Simulation summary

Task: estimate the HSE06 hybrid DFT result for Al9CuMo2 (space group P312, No. 149).
Answer: volume of the unit cell (12 atoms) 179.4 Å³

Q: What does EAM (force field) give for Al5Cu (space group Pmmm, No. 47)?
A: The volume of the unit cell is 87.65 Å³ and the number of atoms in the cell is 6.

Task: estimate the BEEF-vdW result for Nb4Pd7Pt5 (space group Cm).
Answer: volume of the unit cell (32 atoms) 510.9 Å³

Task: estimate the DFT (PBE) result for InBe3PAs2 (space group P-6m2, No. 187).
Answer: volume of the unit cell (7 atoms) 121.2 Å³

Task: estimate the optB88-vdW result for Hg3PAs (space group P-6m2, No. 187).
Answer: volume of the unit cell (5 atoms) 139.4 Å³ and volume per atom 27.87 Å³

Q: What does HSE06 hybrid DFT give for Ti2CoRuSi2 (space group R3m)?
A: The volume of the unit cell (hexagonal axes, 18 atoms) is 274.3 Å³.

Q: What does r2SCAN meta-GGA give for ScTmNa2O4 (space group R-3m, No. 166)?
A: The volume of the unit cell (hexagonal axes) is 297.4 Å³ and the number of atoms in the cell is 24.

Task: estimate the r2SCAN meta-GGA result for Bi4Ti5 (space group I4/m, No. 87).
Answer: volume of the unit cell (18 atoms) 431.3 Å³ and volume per atom 23.96 Å³

Q: What does DFT (PBE) give for antimony sesquioxide (Sb2O3) (space group Pccn, No. 56)?
A: The volume of the unit cell (Z = 4) is 371.0 Å³.

Task: estimate the r²SCAN+U result for BiMnTiO5 (space group Pbam).
Answer: volume of the unit cell (Z = 4) 389.1 Å³

Task: estimate the DFT (PBE) result for WV2CrN4 (space group P-3m1).
Answer: volume of the unit cell 71.45 Å³ and number of atoms in the cell 8

Q: What does r2SCAN meta-GGA give for LaLuP2 (space group Imma)?
A: The volume of the unit cell (32 atoms) is 785.6 Å³.